the Bethe-Salpeter equation (on r²SCAN's bands, from HSE06's gap) gives wolframite InTaO4 (gap: HSE06) a photon energy of the first bright exciton (counted from HSE06's gap) of 4.87 eV.